compound	space group	theory	result	lab value
Sr2TaVO6	No. 87	r²SCAN+U	energy above the ground-state hull 0.0 meV per atom; calculated density 6.71 g/cm^3; energy of formation including the spin-orbit interaction -3.247 eV per atom	-
ScCrF6	No. 225	r²SCAN+U	energy above the ground-state hull 7 meV per atom; calculated density 2.92 g/cm^3	-
BaMn2V2O8	I41/acd	r²SCAN+U	energy above the ground-state hull 0.0 meV per atom; calculated density 4.60 g/cm^3	-
KSn2(AsO4)3	No. 167	r²SCAN	energy above the ground-state hull 13 meV per atom; cohesion energy 4.39 eV per atom; calculated density 4.17 g/cm^3; energy of formation including the spin-orbit interaction -1.604 eV per atom	-
MgGe2VO6	P21/c	r²SCAN+U	energy above the ground-state hull 53 meV per atom; calculated density 4.54 g/cm^3	-
RbPuO3Cl	No. 11	r²SCAN+U	energy above the ground-state hull 84 meV per atom; calculated density 5.44 g/cm^3	-
Rb2NpBr4Cl2	No. 12	r²SCAN+U	energy above the ground-state hull 6 meV per atom; calculated density 4.22 g/cm^3	-
Gd4GaSbS9	No. 41	r²SCAN	energy above the ground-state hull 0.0 meV per atom; cohesion energy 4.98 eV per atom; calculated density 5.45 g/cm^3; energy of formation including the spin-orbit interaction -1.776 eV per atom	density = 5.54 g/cm³ (orthorhombic, calculated from X-ray cell)
Ru2Sb3P	No. 6	r²SCAN	energy above the ground-state hull 88 meV per atom; cohesion energy 4.23 eV per atom; calculated density 8.37 g/cm^3; energy of formation including the spin-orbit interaction -0.296 eV per atom	-
Fe2O(SO4)2·7H2O	No. 2	r²SCAN+U+rVV10	energy above the ground-state hull 0.0 meV per atom; calculated density 2.29 g/cm^3	density = 2.2 g/cm³ (amarantite, measured specific gravity)
SrGeV2O8	C2/c	r²SCAN	energy above the ground-state hull 0.0 meV per atom; cohesion energy 5.72 eV per atom; calculated density 3.93 g/cm^3	-
KAuH3	No. 139	r²SCAN	energy above the ground-state hull 6 meV per atom; cohesion energy 2.49 eV per atom; calculated density 5.50 g/cm^3; energy of formation including the spin-orbit interaction -0.247 eV per atom	-
Cs2Pb(SeO3)2	R-3m	r²SCAN	energy above the ground-state hull 0.0 meV per atom; cohesion energy 3.77 eV per atom; calculated density 5.32 g/cm^3; energy of formation including the spin-orbit interaction -1.351 eV per atom	-
perovskite MnVO3	Pnma	r²SCAN+U	energy above the ground-state hull 57 meV per atom; calculated density 5.11 g/cm^3	-
BaPt4Sb6	No. 15	r²SCAN+rVV10	energy above the ground-state hull 0.0 meV per atom; cohesion energy 4.66 eV per atom; calculated density 10.14 g/cm^3; energy of formation including the spin-orbit interaction -0.684 eV per atom	-
Rb2HgB9Se9	No. 2	r²SCAN	energy above the ground-state hull 0.0 meV per atom; cohesion energy 4.35 eV per atom; calculated density 3.81 g/cm^3; energy of formation including the spin-orbit interaction -0.518 eV per atom	-
HgGaTeCl	No. 156	r²SCAN+rVV10	energy above the ground-state hull 105 meV per atom; cohesion energy 2.45 eV per atom; calculated density 5.63 g/cm^3; energy of formation including the spin-orbit interaction -0.527 eV per atom	-
LuScO3	No. 62	r²SCAN	energy above the ground-state hull 43 meV per atom; cohesion energy 7.19 eV per atom; calculated density 7.48 g/cm^3	-
Tl2MgSnCl6	P21/c	r²SCAN+rVV10	energy above the ground-state hull 36 meV per atom; cohesion energy 3.29 eV per atom; calculated density 4.65 g/cm^3; energy of formation including the spin-orbit interaction -1.466 eV per atom	-
Fr3Fe2Br8	No. 8	r²SCAN+U+rVV10	energy above the ground-state hull 41 meV per atom; calculated density 4.71 g/cm^3; energy of formation including the spin-orbit interaction -1.345 eV per atom	-
C26H20N2S6	No. 2	r²SCAN+rVV10	energy above the ground-state hull 161 meV per atom; cohesion energy 5.09 eV per atom; calculated density 1.59 g/cm^3	-
Tl2ZrTe3	No. 11	r²SCAN+rVV10	energy above the ground-state hull 0.0 meV per atom; cohesion energy 3.75 eV per atom; calculated density 7.39 g/cm^3; energy of formation including the spin-orbit interaction -0.671 eV per atom	-
CsRbAs2P	No. 69	r²SCAN+rVV10	energy above the ground-state hull 19 meV per atom; cohesion energy 2.81 eV per atom; calculated density 3.72 g/cm^3	-
NaOs2F11	No. 140	r²SCAN	energy above the ground-state hull 23 meV per atom; cohesion energy 4.08 eV per atom; calculated density 4.82 g/cm^3; energy of formation including the spin-orbit interaction -2.154 eV per atom	-
Zn3Mn2Ta4O16	No. 1	r²SCAN+U	energy above the ground-state hull 53 meV per atom; calculated density 7.41 g/cm^3; energy of formation including the spin-orbit interaction -2.579 eV per atom	-
C14H10N4	No. 14	r²SCAN+rVV10	energy above the ground-state hull 277 meV per atom; cohesion energy 5.27 eV per atom; calculated density 1.43 g/cm^3	-
Sr2AuAs	R-3m	r²SCAN+rVV10	energy above the ground-state hull 107 meV per atom; cohesion energy 3.72 eV per atom; calculated density 5.86 g/cm^3; energy of formation including the spin-orbit interaction -1.005 eV per atom	-
Na3Mn3GeO8	C2/m	r²SCAN+U	energy above the ground-state hull 10 meV per atom; calculated density 4.27 g/cm^3	-
β-Cd3TeO6	-	r²SCAN	energy above the ground-state hull 0.0 meV per atom; cohesion energy 3.57 eV per atom; calculated density 6.88 g/cm^3; energy of formation including the spin-orbit interaction -1.306 eV per atom	-
BaAgB3S6	No. 9	r²SCAN	energy above the ground-state hull 0.0 meV per atom; cohesion energy 4.62 eV per atom; calculated density 3.11 g/cm^3	-
Na2PbUTe4	No. 10	r²SCAN+rVV10	energy above the ground-state hull 9 meV per atom; cohesion energy 3.63 eV per atom; calculated density 6.36 g/cm^3; energy of formation including the spin-orbit interaction -0.931 eV per atom	-
Li2SrGeO4	No. 152	r²SCAN	energy above the ground-state hull 0.0 meV per atom; cohesion energy 4.96 eV per atom; calculated density 4.14 g/cm^3	-